Simulation summary

formula	space group	method	remark	result
Li2AgAs	#216	r2SCAN+rVV10	-	volume of the conventional unit cell 245.6 Å³; number of atoms in the cell 16; volume per atom 15.35 Å³
ThCr2Si2-type ScCo2Si2	-	DFT-LDA	-	cell volume V (Z = 2) 129.7 Å³; volume per atom 12.97 Å³
Hg2BeTe3	#9	r2SCAN+rVV10	-	cell volume V 718.6 Å³; number of atoms in the cell 24
ordered Hg0.8Zn0.2S	#119	PBE+D3	-	conventional cell volume 496.9 Å³; number of atoms in the cell 20
MgZn3C4N8	#166	PET-OMat-S (machine-learned potential)	-	unit-cell volume (hexagonal axes) 531.0 Å³; number of formula units Z 3
Mg4SnTe5	#71	GGA-PBEsol	-	cell volume 539.2 Å³; number of atoms in the cell 20
ordered Zr0.75Hf0.25	#221	PET-OMat-S (machine-learned potential)	-	cell volume 92.07 Å³; number of atoms in the cell 4
Ag4Al	#87	EAM (force field)	doubtful: it relaxed to a cell whose proportions differ from the given one's by over 8%	unit-cell volume 174.7 Å³; number of formula units Z 2
Rh2Sb	#225	r²SCAN	-	unit-cell volume (12 atoms) 215.9 Å³; volume per atom 17.99 Å³
NaHgSb	P4/nmm	GGA-PBEsol	-	unit cell volume (6 atoms) 163.0 Å³; volume per atom 27.17 Å³
B2PSb	P-4m2	r²SCAN	-	volume of the conventional unit cell (4 atoms) 58.61 Å³; volume per atom 14.65 Å³
FePdGa2	#123	r²SCAN	-	cell volume 53.72 Å³; number of atoms in the cell 4
CaB6	#221	r2SCAN+rVV10	-	conventional cell volume (7 atoms) 70.49 Å³
LaAuO3	#40	DFT-LDA	-	unit-cell volume 288.4 Å³; number of atoms in the cell 20; volume per atom 14.42 Å³
Sc2S2O6ClF	Pm	r²SCAN	-	volume of the unit cell 192.8 Å³; number of formula units Z 1
wolframite-type ScTaO4	P2/c	SevenNet-l3i5+D3(BJ) (machine-learned potential)	-	unit cell volume (Z = 2) 141.3 Å³; volume per atom 11.78 Å³
(Se4S4)(Cl2)4	#79	r2SCAN+D4	-	unit cell volume (Z = 2) 1024 Å³; volume per atom 32.00 Å³
PbSbO2Br	#63	r²SCAN	-	volume of the conventional unit cell 403.6 Å³; number of atoms in the cell 20
Hg2Cd2S3Te	R3m	PET-OMat-S (machine-learned potential)	-	unit cell volume (hexagonal axes) 692.2 Å³; number of formula units Z 3
Rb2KBiF6	#225	GGA-PBEsol	-	unit cell volume 853.4 Å³; number of atoms in the cell 40
RbLu2TaO6	Cm	r2SCAN+rVV10	-	cell volume V (40 atoms) 528.8 Å³
Ba3Ca3InBi2	#189	r2SCAN+rVV10	-	unit cell volume (Z = 1) 344.8 Å³
CaNi2B2	#15	r2SCAN+rVV10	-	unit-cell volume (Z = 4) 240.4 Å³
TiV5Ag8	#38	r²SCAN	doubtful	cell volume V 463.8 Å³; number of atoms in the cell 28; volume per atom 16.56 Å³